Formula & Space group & Theory & Computed band gap E$_{g}$ [eV] \\
\hline
orthorhombic AgRuO(PO$_{4}$) & P2$_{1}$2$_{1}$2$_{1}$ & HSE06+D3 & 2.37 \\
Li2Zr(PO4)2 & P-3 & r2SCAN & 4.44 \\